Simulation summary

Calculations on rhombohedral La2 Th3 (No. 166) with r2SCAN+rVV10 yield a total magnetic moment per formula unit of 0.00 μ_B.

Calculations on orthorhombic Bi1 F5 Sn1 (No. 61) with r2SCAN+rVV10 yield a total magnetic moment per formula unit of 0.00 μ_B.